| Formula | Symmetry | System | Theory | Remark | Result |
|---|---|---|---|---|---|
| LaCuSnSe2S | Cmcm, No. 63 | - | DFT (r2SCAN) | - | bulk modulus 47.4 GPa |
| RbGe3As3 | Pnma | - | DFT (r2SCAN) | - | computed electronic band gap 1.22 eV |
| Pd2PtCu | P4/mmm, No. 123 | - | PBEsol+SOC | - | volume per atom 13.9 Å3/atom |
| ScNi2Ga | P63/mmc, No. 194 | - | DFT (r2SCAN) | - | reflectance (λ = 450 nm) 45 %; reflectance (λ = 550 nm) 46 %; reflectance (λ = 633 nm) 57 %; reflectance (λ = 650 nm) 59 % |
| Na2PtSe2 | Cmc21, No. 36 | platinum monovacancy (VPt), at the chemical potential limit most favorable to the defect | r2SCAN with HSE06 band edges | further charges may be stable | defect formation energy at mid-gap 0.96 eV |
| Mg3GeC2N6 | C2/m | - | DFT (r2SCAN) | - | mh* (harmonic average over directions) 1.085 m_e; highest Γ-point phonon frequency of the simulation cell 2094 1/cm |
| VW/a-ZrO2 | - | - | DFT (r2SCAN) | a learned potential made the glass | Φm,vac (separated metal slab) 4.012 eV; unrelaxed interfacial separation energy per unit area 3.537 J/m^2 |
| CsInI3 | R-3, No. 148 | +0.75% (0001) biaxial strain | DFT (PBEsol) | - | strain energy 0.337 meV/atom; mean in-plane stress (negative in compression) 0.195 GPa |